First-principles data

- ZnMg4O5 in Cmcm, #63: HSE06 ΔEf -2.5 eV/atom
- Mg4ZnIn5 in P-1: r2SCAN ΔEf -0.1 eV/atom
- AuIn2(111) contact to 1L-antimonene: r²SCAN+rVV10 with HSE06 band edges (remark: this method failed a lab check: a barrier's change between two contacts, against spectra) electron Schottky barrier 0.702 eV, hole Schottky barrier 0.767 eV
- NiB (nickel monoboride) in P63/mmc, #194: HSE06 lowest optical phonon frequency at Γ (imaginary shown as negative) 178.7 cm⁻¹
- TlMn3C4O12 in R32, #155: r²SCAN+U Tl 6s orbital occupancy per atom 1.5, mean energy of the filled thallium 6s states measured from the Fermi level -3.35 eV, Tl 6p orbital occupancy per atom 0.6, mean energy of the filled thallium 6p states measured from the Fermi level -5.31 eV, Mn 3d orbital occupancy per atom 5.1, mean energy of the filled manganese 3d states measured from the Fermi level -2.45 eV
- CsReCl6 in R-3: r²SCAN+rVV10 on-site magnetic moment m_Re 1.25 μ_B
- PuScO5 in C2/c, #15: r²SCAN+U convex hull distance ΔE_hull 193 meV per atom, calculated density 6.29 g/cm³
- ScCoRh2B in P4/mmm: r2SCAN cell volume per atom 13 A^3/atom
- TaW4 in I4/m: r2SCAN optical dielectric constant (real part, 633 nm) -1.8, absorptive part ε2 of the complex permittivity for 633 nm light 24
- LiInP2O7 (lithium indium diphosphate) in P21, #4: r2SCAN r²SCAN energy gap without spin-orbit interaction 5.02 eV
- InTa0.5Nb0.5O4 in P2/c, random alloy: HSE06 calculated band gap 5.0 eV
- Pd2IrY3 in Cmmm, #65: r2SCAN ΔEf -0.9 eV/atom